Calculated properties

r²SCAN gives Rb2Li2HfS4 (space group No. 12) an average volume of rubidium atoms by Bader partitioning of 27.0 Å³, an average volume of lithium atoms by Bader partitioning of 3.3 Å³, an average volume of hafnium atoms by Bader partitioning of 12.7 Å³ and an average volume of sulfur atoms by Bader partitioning of 32.6 Å³.

r²SCAN + spin-orbit coupling predicts that electrons in Ba2Ta2O7 (space group No. 12) has a 600 K Seebeck coefficient when doped to 1e+18 carriers per cubic centimeter of -506 μV K⁻¹, a 600 K Seebeck coefficient when doped to 1e+19 carriers per cubic centimeter of -310 μV K⁻¹ and a 600 K Seebeck coefficient when doped to 1e+20 carriers per cubic centimeter of -132 μV K⁻¹.